DFT results

MACE-MPA-0 (machine-learned potential) run on Sc4Au3Zn [P4/mmm, no. 123] finished: conventional cell volume (8 atoms) = 156.1 Å³, volume per atom = 19.52 Å³
r2SCAN+rVV10 run on Zn4InP5 [P21/m] finished: conventional cell volume (Z = 2) = 392.8 Å³
GGA-PBE run on Tm9Mn4C [Cmcm, no. 63] finished: cell volume (Z = 4) = 1228 Å³
HSE run on LiNbO3-type ZnGeO3 [R3c, no. 161] finished: unit cell volume (hexagonal axes, Z = 6) = 283.9 Å³
PET-OMat-S (machine-learned potential) run on FeNi3B2 [Fmm2, no. 42] finished: unit cell volume = 211.4 Å³, number of atoms in the cell = 24
r²SCAN run on C15 ZrV2 finished: cell volume = 394.8 Å³, number of formula units Z = 8
HSE run on ThZnAs2 [P3m1, no. 156] finished: volume of the unit cell = 104.5 Å³, number of atoms in the cell = 4
GGA-PBE run on YLuV2O8 [I-4, no. 82] finished: unit cell volume (Z = 2) = 285.6 Å³
HSE run on CaScCu2Pb2 [P-3m1, no. 164] finished: unit cell volume (Z = 1) = 134.4 Å³
HSE06+D3 run on BaBi2O4 [R-3m, no. 166] finished: unit cell volume (hexagonal axes) = 431.6 Å³, number of atoms in the cell = 21
r²SCAN run on ThCuPO [P4/nmm, no. 129] finished: volume of the conventional unit cell = 125.8 Å³, number of atoms in the cell = 8
vdW-DF3-opt2 run on LaCo2GeSi [I4mm, no. 107] finished: cell volume (Z = 2) = 163.0 Å³